cubic Ni₂Sc₂O₇ (Fd3̄m), Sc_Ni center, in equilibrium with the phases into which the crystal would decompose; r2SCAN with HSE06 band edges (remark: further charges may be stable); formation energy with Fermi level in mid gap 2.54 eV
hexagonal RbVCl₃ (P6₃/mmc), at 300 K; r2SCAN+U+rVV10; median speed (heat carriers along the worst direction) 1.4 km/s; median lifetime (heat carriers along the worst direction) 2.0 ps
monoclinic LaMoN₃ (P2₁/m); r2SCAN; electron density of states mass 1.4 m_e; effective density of conduction states at 300 K 4e+19 per cm³; distance to the next conduction band 0.56 eV; hole mass 1.4 m_e; hole density of states mass 4.2 m_e; effective density of valence states at 300 K 2.1e+20 per cm³
tetragonal Ti₄CrTc₅ (P4/mmm); r2SCAN; mean interband ε2 from 800 to 2500 nm 43
HfTi2Si6 (C222); PBEsol; lowest optical phonon at the zone centre (negative if imaginary) 122.6 cm⁻¹; electron-phonon coupling constant λ 0.350; electrons' mean free path at 300 K 8.773 nm
AgBi2Se3F (P21/m); r2SCAN shifted to the HSE06 gap; theoretical onset above band gap 0.45 eV; onset of direct absorption at 10 per μm 1.81 eV; direct absorption at 589 nm 31 per μm; efficiency of an ideal solar cell 0.5 μm thick by direct absorption 21.2 %
orthorhombic Al₄CO₄(110) with a rhombohedral Bi(0001) overlayer; r2SCAN+rVV10 (remark: this method failed a lab check: work of separation); work of separation 0.284 J/m²
monoclinic Ca₂LaTaO₆ (Pc); r2SCAN; elastic constant (C44) 75.5 GPa; elastic constant (C55) 64.8 GPa; elastic constant (C66) 70.1 GPa; elastic constant (C15) 0.1 GPa; elastic constant (C25) -16.2 GPa; elastic constant (C35) 16.4 GPa
orthorhombic arsenic selenide (Pnma), Ge_As center, site 4c at 0.05 0.25 0.17; r2SCAN+rVV10 with HSE06 band edges (remark: The perfect crystal gains by a distortion that a defect or a carrier set off in another calculation, so it is probably unstable at 0 K, and these numbers are for the undistorted form); transition level above valence band (+1/-1) 0.43 eV; transition level below conduction band (+1/-1) 0.85 eV
Rb3MnIn3Br8 (R-3m); r2SCAN+U+rVV10; net magnetic moment 0.3 μB/atom
tetragonal AcVO₄ (I4₁/amd); r2SCAN; electron density of states mass 1.3 m_e; effective density of conduction states at 300 K 3.6e+19 per cm³; distance to the next conduction band 0.60 eV; hole mass 2.0 m_e; hole density of states mass 7.5 m_e; effective density of valence states at 300 K 5.1e+20 per cm³
hexagonal NdPdSn (P6̄2m); r2SCAN; electrons per atom (filled shells, Sn 5p) 2.8; band centre from the Fermi level (filled shells, Sn 5p) -2.70 eV
orthorhombic Na₂UMo₂O₁₀ (P2₁2₁2₁); r2SCAN; energy above hull 2 meV/atom; cohesive energy 5.64 eV/atom; density 4.27 g/cm³; formation energy with spin-orbit coupling -2.492 eV/atom
amorphous Nb2O5; HSE06 (remark: a learned potential made the glass); theoretical gap with tail states 4.31 eV
monoclinic La₂Cu₂Ga₃ (C2/m); r2SCAN; quadrupole coupling size (Cu) 8.02 MHz; highest NQR line (Cu) 4.07 MHz
rhombohedral Li₂InSbBr₆ (R3̄); r2SCAN+rVV10; energy above hull 110 meV/atom; cohesive energy 2.83 eV/atom; density 3.86 g/cm³; formation energy with spin-orbit coupling -1.068 eV/atom
triclinic In₂USnCl₈ (P1̄); r2SCAN+rVV10; mean Bader basin volume (In) 33.6 Å³; mean Bader basin volume (U) 19.1 Å³; mean Bader basin volume (Sn) 21.9 Å³; mean Bader basin volume (Cl) 31.8 Å³
monoclinic AuIn₄P₂ (C2/m); HSE06 (remark: doubtful: it relaxed to a cell whose proportions differ from the given one's by over 8%); formation energy -0.1 eV/atom
monoclinic CaLa₅Ir₄ (C2/m); r2SCAN; colour CIELAB (L*) 75; colour CIELAB (a*) -1; colour CIELAB (b*) -1; colour CIELAB (C*) 1
EuBi2O4I (P4/mmm), (001) surface, ending in half a plane of I over Bi; r2SCAN; moment within spheres of topmost atoms (Eu) 6.01 μB
InGa2N3 (Cc); G0W0 from r2SCAN (with r2SCAN's spin-orbit coupling added); theoretical least direct gap by G0W0 with spin-orbit coupling 1.99 eV; theoretical excess of the least direct gap over the band gap by G0W0 with spin-orbit coupling 0.00 eV
tetragonal NaAgAl₂S₄ (I4̄2m); r2SCAN; nearest neighbours (Al–S) 2.27 Å; nearest neighbours (Ag–S) 2.59 Å; nearest neighbours (Na–S) 2.66 Å
Ti2Rh5Ga (Pbam), neutral Rh vacancy, Rh-rich; r2SCAN; formation energy 2.2 eV
SrCu3Rh4O12 (Im-3); r2SCAN+U; field gradient's asymmetry (Rh) 0.00; field gradient Vzz (O) 8.79 ×10²¹ V/m²; field gradient's asymmetry (O) 0.83; quadrupole coupling size (O) 5.44 MHz; highest NQR line (O) 1.48 MHz